DFT results

compound & space group & functional & result \\
\hline
ZrPd6Pt & P4/mmm, tetragonal & DFT (r2SCAN) & B0 193 GPa \\
Ca2YHfP4 & P2/m, monoclinic & DFT (r2SCAN) & nearest-neighbour Hf–P distance 2.66 Å; nearest-neighbour Y–P distance 2.79 Å; nearest-neighbour Ca–P distance 2.85 Å \\